{"compound": "AgCdAlTe3", "space_group": "Cm", "system": "holes", "method": "r2SCAN + SOC", "remark": "The undoped crystal's own electrons and holes change the coefficient by 10 μV/K or more up to 10¹⁸ per cm³ at 900 K, and the second set's often at heavier doping and lower temperature too. Those values hang on the gap, and on giving electrons and holes the same relaxation time. r2SCAN usually makes a gap too narrow. HSE06 gives these bands a gap of 1.22 eV", "thermopower at 300 K for a doping level of 1e+18 cm⁻³ [uV/K]": 483, "thermopower at 300 K for a doping level of 1e+19 cm⁻³ [uV/K]": 294, "thermopower at 300 K for a doping level of 1e+20 cm⁻³ [uV/K]": 135, "thermopower at 300 K for a doping level of 1e+21 cm⁻³ [uV/K]": 23}
{"compound": "ordered In0.5Al0.5Sb", "space_group": "R3m", "system": "mobile holes (h⁺)", "method": "HSE06 + SOC", "thermopower at 300 K for a doping level of 1e+18 cm⁻³ [uV/K]": 315, "thermopower at 300 K for a doping level of 1e+19 cm⁻³ [uV/K]": 154, "thermopower at 300 K for a doping level of 1e+20 cm⁻³ [uV/K]": 77}
{"compound": "SrGa2Se2S2", "space_group": "Cccm", "system": "electrons in the conduction band", "method": "r2SCAN + SOC", "thermopower at 300 K for a doping level of 1e+18 cm⁻³ [uV/K]": -389, "thermopower at 300 K for a doping level of 1e+19 cm⁻³ [uV/K]": -200, "thermopower at 300 K for a doping level of 1e+20 cm⁻³ [uV/K]": -70, "thermopower at 300 K for a doping level of 1e+21 cm⁻³ [uV/K]": -34}
{"compound": "sibirskite (CaBO2(OH))", "system": "mobile holes (h⁺)", "method": "HSE06 + SOC", "thermopower at 300 K for a doping level of 1e+18 cm⁻³ [uV/K]": 733, "thermopower at 300 K for a doping level of 1e+19 cm⁻³ [uV/K]": 534, "thermopower at 300 K for a doping level of 1e+20 cm⁻³ [uV/K]": 338, "thermopower at 300 K for a doping level of 1e+21 cm⁻³ [uV/K]": 154}
{"compound": "KCaP3O9", "space_group": "P-6c2", "system": "electrons in the conduction band", "method": "HSE06 + SOC", "thermopower at 300 K for a doping level of 1e+18 cm⁻³ [uV/K]": -413, "thermopower at 300 K for a doping level of 1e+19 cm⁻³ [uV/K]": -220, "thermopower at 300 K for a doping level of 1e+20 cm⁻³ [uV/K]": -72}
{"compound": "NaSr3Be3(BO3)3F4", "space_group": "R3m", "system": "mobile holes (h⁺)", "method": "HSE06 + SOC", "thermopower at 300 K for a doping level of 1e+18 cm⁻³ [uV/K]": 629, "thermopower at 300 K for a doping level of 1e+19 cm⁻³ [uV/K]": 432, "thermopower at 300 K for a doping level of 1e+20 cm⁻³ [uV/K]": 242, "thermopower at 300 K for a doping level of 1e+21 cm⁻³ [uV/K]": 81}
{"compound": "barium cerium oxide", "space_group": "Imma", "system": "mobile holes (h⁺)", "method": "r2SCAN + SOC", "thermopower at 300 K for a doping level of 1e+18 cm⁻³ [uV/K]": 540, "thermopower at 300 K for a doping level of 1e+19 cm⁻³ [uV/K]": 346, "thermopower at 300 K for a doping level of 1e+20 cm⁻³ [uV/K]": 178, "thermopower at 300 K for a doping level of 1e+21 cm⁻³ [uV/K]": 91}
{"compound": "Zn4BeS5", "space_group": "I-4m2", "system": "holes", "method": "r2SCAN + SOC", "thermopower at 300 K for a doping level of 1e+18 cm⁻³ [uV/K]": 537, "thermopower at 300 K for a doping level of 1e+19 cm⁻³ [uV/K]": 342, "thermopower at 300 K for a doping level of 1e+20 cm⁻³ [uV/K]": 165, "thermopower at 300 K for a doping level of 1e+21 cm⁻³ [uV/K]": 46}
{"compound": "γ-tantalum oxide nitride", "system": "mobile holes (h⁺)", "method": "HSE06 + SOC", "thermopower at 300 K for a doping level of 1e+18 cm⁻³ [uV/K]": 715, "thermopower at 300 K for a doping level of 1e+19 cm⁻³ [uV/K]": 517, "thermopower at 300 K for a doping level of 1e+20 cm⁻³ [uV/K]": 321, "thermopower at 300 K for a doping level of 1e+21 cm⁻³ [uV/K]": 132}
{"compound": "silicon diphosphate", "space_group": "P63/m", "system": "electrons in the conduction band", "method": "r2SCAN + SOC", "thermopower at 300 K for a doping level of 1e+18 cm⁻³ [uV/K]": -410, "thermopower at 300 K for a doping level of 1e+19 cm⁻³ [uV/K]": -219, "thermopower at 300 K for a doping level of 1e+20 cm⁻³ [uV/K]": -70}
{"compound": "AgInGa4Te8", "space_group": "C2", "system": "electrons in the conduction band", "method": "r2SCAN + SOC", "remark": "The undoped crystal's own electrons and holes change the coefficient by 10 μV/K or more up to 10¹⁸ per cm³ at 600 K and up to 10¹⁹ at 900 K, and the second set's often at heavier doping and lower temperature too. Those values hang on the gap, and on giving electrons and holes the same relaxation time. r2SCAN usually makes a gap too narrow. HSE06 gives these bands a gap of 0.75 eV", "thermopower at 300 K for a doping level of 1e+18 cm⁻³ [uV/K]": -315, "thermopower at 300 K for a doping level of 1e+19 cm⁻³ [uV/K]": -154, "thermopower at 300 K for a doping level of 1e+20 cm⁻³ [uV/K]": -51}
{"compound": "TlBS3", "space_group": "P21/c", "system": "electrons in the conduction band", "method": "r2SCAN + SOC", "thermopower at 300 K for a doping level of 1e+18 cm⁻³ [uV/K]": -519, "thermopower at 300 K for a doping level of 1e+19 cm⁻³ [uV/K]": -324, "thermopower at 300 K for a doping level of 1e+20 cm⁻³ [uV/K]": -150, "thermopower at 300 K for a doping level of 1e+21 cm⁻³ [uV/K]": -50}
{"compound": "Sr3(BO3)As", "space_group": "P63/mmc", "system": "electrons in the conduction band", "method": "HSE06 + SOC", "thermopower at 300 K for a doping level of 1e+18 cm⁻³ [uV/K]": -328, "thermopower at 300 K for a doping level of 1e+19 cm⁻³ [uV/K]": -146, "thermopower at 300 K for a doping level of 1e+20 cm⁻³ [uV/K]": -47}
{"compound": "ZnSb2O6", "space_group": "P42/mnm", "system": "holes", "method": "HSE06 + SOC", "thermopower at 300 K for a doping level of 1e+18 cm⁻³ [uV/K]": 716, "thermopower at 300 K for a doping level of 1e+19 cm⁻³ [uV/K]": 519, "thermopower at 300 K for a doping level of 1e+20 cm⁻³ [uV/K]": 327, "thermopower at 300 K for a doping level of 1e+21 cm⁻³ [uV/K]": 152}
{"compound": "CaF2-type uranium dinitride", "system": "mobile holes (h⁺)", "method": "HSE06 + SOC", "thermopower at 300 K for a doping level of 1e+18 cm⁻³ [uV/K]": 694, "thermopower at 300 K for a doping level of 1e+19 cm⁻³ [uV/K]": 496, "thermopower at 300 K for a doping level of 1e+20 cm⁻³ [uV/K]": 300, "thermopower at 300 K for a doping level of 1e+21 cm⁻³ [uV/K]": 126}
{"compound": "DyAuPb", "space_group": "F-43m", "system": "electrons in the conduction band", "method": "r2SCAN + SOC", "remark": "The undoped crystal's own electrons and holes change the coefficient by 10 μV/K or more up to 10²⁰ per cm³ at 300 K, up to 10²⁰ at 600 K and up to 10²⁰ at 900 K, and the second set's often at heavier doping and lower temperature too. Those values hang on the overlap, and on giving electrons and holes the same relaxation time. r2SCAN can close a real gap. In the DFT code and without spin-orbit coupling, HSE06 gives these bands no gap", "thermopower at 300 K for a doping level of 1e+18 cm⁻³ [uV/K]": -40, "thermopower at 300 K for a doping level of 1e+19 cm⁻³ [uV/K]": -44, "thermopower at 300 K for a doping level of 1e+20 cm⁻³ [uV/K]": -67, "thermopower at 300 K for a doping level of 1e+21 cm⁻³ [uV/K]": -38}
{"compound": "ordered InAs0.25P0.75", "space_group": "P-43m", "system": "mobile holes (h⁺)", "method": "HSE06 + SOC", "thermopower at 300 K for a doping level of 1e+18 cm⁻³ [uV/K]": 470, "thermopower at 300 K for a doping level of 1e+19 cm⁻³ [uV/K]": 278, "thermopower at 300 K for a doping level of 1e+20 cm⁻³ [uV/K]": 124, "thermopower at 300 K for a doping level of 1e+21 cm⁻³ [uV/K]": 43}
{"compound": "NASICON-type BaTi4(PO4)6", "system": "electrons in the conduction band", "method": "r2SCAN + SOC", "remark": "The electrons are so heavy that they may hop rather than move in bands, which the calculation assumes", "thermopower at 300 K for a doping level of 1e+18 cm⁻³ [uV/K]": -776, "thermopower at 300 K for a doping level of 1e+19 cm⁻³ [uV/K]": -578, "thermopower at 300 K for a doping level of 1e+20 cm⁻³ [uV/K]": -379, "thermopower at 300 K for a doping level of 1e+21 cm⁻³ [uV/K]": -184}
{"compound": "Cs3(B12H12)Br", "space_group": "R-3m", "system": "electrons in the conduction band", "method": "HSE06 + SOC", "thermopower at 300 K for a doping level of 1e+18 cm⁻³ [uV/K]": -379, "thermopower at 300 K for a doping level of 1e+19 cm⁻³ [uV/K]": -191, "thermopower at 300 K for a doping level of 1e+20 cm⁻³ [uV/K]": -57}
{"compound": "AlSiTe3", "space_group": "P-31m", "system": "mobile holes (h⁺)", "method": "HSE06 + SOC", "thermopower at 300 K for a doping level of 1e+18 cm⁻³ [uV/K]": 419, "thermopower at 300 K for a doping level of 1e+19 cm⁻³ [uV/K]": 233, "thermopower at 300 K for a doping level of 1e+20 cm⁻³ [uV/K]": 119, "thermopower at 300 K for a doping level of 1e+21 cm⁻³ [uV/K]": 76}
{"compound": "ZnGaAlO4", "space_group": "Imma", "system": "electrons in the conduction band", "method": "r2SCAN + SOC", "thermopower at 300 K for a doping level of 1e+18 cm⁻³ [uV/K]": -345, "thermopower at 300 K for a doping level of 1e+19 cm⁻³ [uV/K]": -161, "thermopower at 300 K for a doping level of 1e+20 cm⁻³ [uV/K]": -45}
{"compound": "RbPaF6", "space_group": "Cmme", "system": "electrons in the conduction band", "method": "r2SCAN + SOC", "remark": "The electrons are so heavy that they may hop rather than move in bands, which the calculation assumes", "thermopower at 300 K for a doping level of 1e+18 cm⁻³ [uV/K]": -782, "thermopower at 300 K for a doping level of 1e+19 cm⁻³ [uV/K]": -583, "thermopower at 300 K for a doping level of 1e+20 cm⁻³ [uV/K]": -384, "thermopower at 300 K for a doping level of 1e+21 cm⁻³ [uV/K]": -180}
{"compound": "CuRhO2", "space_group": "P63/mmc", "system": "mobile holes (h⁺)", "method": "HSE06 + SOC", "thermopower at 300 K for a doping level of 1e+18 cm⁻³ [uV/K]": 729, "thermopower at 300 K for a doping level of 1e+19 cm⁻³ [uV/K]": 531, "thermopower at 300 K for a doping level of 1e+20 cm⁻³ [uV/K]": 336, "thermopower at 300 K for a doping level of 1e+21 cm⁻³ [uV/K]": 155}
{"compound": "alpha-zinc diphosphide", "system": "electrons in the conduction band", "method": "r2SCAN + SOC", "thermopower at 300 K for a doping level of 1e+18 cm⁻³ [uV/K]": -534, "thermopower at 300 K for a doping level of 1e+19 cm⁻³ [uV/K]": -335, "thermopower at 300 K for a doping level of 1e+20 cm⁻³ [uV/K]": -141, "thermopower at 300 K for a doping level of 1e+21 cm⁻³ [uV/K]": -34}